Computed values

* Sc3Mn2PdGe3 in Amm2: r2SCAN (remark: not the ground state; doubtful; without LO-TO splitting) highest phonon wavenumber at q = 0 (without LO–TO splitting) 252 cm⁻¹
* AlGa2Pd4Mg in R-3m, no. 166: r2SCAN bulk modulus K 143 GPa
* W3TcSi8 in P4/mmm: r2SCAN D_calc 9.10 g cm⁻³, energy relative to the most stable decomposition products 29 meV/atom, energy of cohesion 5.96 eV atom⁻¹, density of states at the Fermi level 0.15 per eV per atom
* Lu7YO12 in I212121: r2SCAN r²SCAN energy gap without spin-orbit interaction 4.12 eV
* 4H-ZnS, gap: G0W0, wavelength: 589, thickness: 500: r2SCAN with independent particles and G0W0's gap, at long wavelengths static refractive index in the independent-particle approximation 2.25, independent-particle birefringence Δn in the long-wavelength limit 0.008 [measured: ZnS (wurtzite, P63mc): size of the birefringence = 0.02; ZnS (zincblende, F-43m): refractive index = 2.25 (at 10600 nm)]
* Ti4CrN5 in I4/mmm, no. 139: r2SCAN+DMFT at 600 K relative change in resistivity for a tenfold reduction in the assumed scattering rate 53 %
* Cu3Pr3Sb4 in I-43d, no. 220: HSE06 (remark: 4f levels left out) calculated minimum direct energy gap 0.53 eV, calculated electronic band gap Eg with SOC included 0.35 eV, calculated lowest direct energy gap with spin–orbit effects 0.46 eV
* Pt2WGe3 in Pmc21, no. 26: r2SCAN+SOC density of states within about 0.4 eV of the Fermi energy 0.227 states/eV per atom
* Cr2Ca2O5 in Ima2, no. 46: r2SCAN+U D_calc 3.98 g cm⁻³, energy relative to the most stable decomposition products 157 meV/atom
* Li2Pb3ZrSe6 in C2/m: r2SCAN+rVV10 Zr NQCC (absolute value) 11.2 MHz, highest nuclear quadrupole resonance frequency of zirconium 3.29 MHz
* Co2NiSi3P6 in C2: HSE06 (remark: doubtful) calculated bandgap 0.29 eV
* MgB4 in Pnma, no. 62: r2SCAN + SOC (remark: The undoped crystal's own electrons and holes change the coefficient by 10 μV/K or more up to 10¹⁸ per cm³ at 600 K and up to 10¹⁹ at 900 K, and the second set's often at heavier doping and lower temperature too. Those values hang on the gap, and on giving electrons and holes the same relaxation time. r2SCAN usually makes a gap too narrow. HSE06 gives these bands a gap of 0.67 eV) ratio of electrical conductivity to relaxation time at room temperature without doping 0.00060 ×10¹⁸ per Ω m s, ratio of electrical conductivity to relaxation time at 600 K without doping 0.11 ×10¹⁸ per Ω m s, ratio of electrical conductivity to relaxation time at 900 K without doping 0.78 ×10¹⁸ per Ω m s
* Sr4CuAg3Zn2 in Cm: PBEsol bulk modulus K 34 GPa
* spinel MgY2S4, T = 600 K: r2SCAN κ_lat 4.0 W/mK, lattice thermal conductivity without isotope scattering 4.0 W/mK, lattice thermal conductivity at a crystallite size of 100 nm 2.6 W/mK, lattice heat diffusivity 2.4 mm²/s, volumetric specific heat at constant volume 1.64 MJ/(m³ K), heat-capacity-weighted mean anharmonic linewidth relative to frequency (%) 2.5
* ZnAu4Ca2Ge3 in P-4m2, no. 115: r2SCAN D(EF) 0.39 per eV per atom
* SnCaS3 in R-3, no. 148, T = 600 K: r2SCAN κph ∥ a 2.0 W/mK, lattice thermal conductivity κl in the b direction 2.0 W/mK, κ_lat (c axis) 1.8 W/mK
* WPdBaO6 in P312, no. 149: r2SCAN highest polar LO phonon frequency 687 cm⁻¹
* CoBO3 in R-3c: r2SCAN+U modulus of rigidity 162 GPa, Young's modulus of elasticity 397 GPa
* VCa6O8 in I4/mmm, no. 139: PBEsol+U (remark: has imaginary modes) ε_inf 3.99, refractive index n 2.00, birefringence Δn 0.011, electronic zero-frequency reflectivity R(0) 0.111, electronic part of the polarisability (αel) 24.3 Å³ per formula unit, highest polar LO phonon frequency 599 cm⁻¹
* NbTiN2 in P4/mmm, no. 123, neutral Nb vacancy (V_Nb), Nb-rich conditions: r2SCAN formation enthalpy 0.51 eV
* NpTl2Li2Te4 in C2/m, no. 12, 237Np nuclear gamma resonance (NGR) spectrum: r2SCAN+rVV10 neptunium isomer shift referenced to NpAl2 5 mm/s
* Zn2AuRu in P4/mmm, no. 123, 99Ru nuclear gamma resonance (NGR) spectrum: r2SCAN Ru isomer shift relative to Ru metal -0.64 mm/s, eQV_zz(Ru) 0.15 mm/s, principal component of the electric field gradient at the ruthenium site 1.91 ×10²¹ V/m², EFG asymmetry (Ru) 0.00
* a-In33.9Si3.2Mg2.8O60.1: r2SCAN+rVV10 (remark: a learned potential made the glass) harmonic vibrational heat capacity per unit mass at 500 K 0.448 J/g·K, harmonic vibrational heat capacity per unit mass at 600 K 0.461 J/g·K
* zinc blende BP: r2SCAN + SOC intrinsic electron or hole concentration at 900 K 2.2e+16 cm⁻³